First-principles data

* Mg₂Ba₂GeN₄ in Ibam, temperature: 300, bands: hse06, carriers: electrons, doping: 19: AMSET (r2SCAN's bands fitted to HSE06's, with spin-orbit coupling) AMSET thermopower at n = 10¹⁹ cm⁻³ and T = 300 K -254 μV/K, AMSET power factor at 300 K and optimal electron doping 13.9 μW/(cm K²), ZT at optimal n-type doping (T = 300 K, assumed κL) 0.23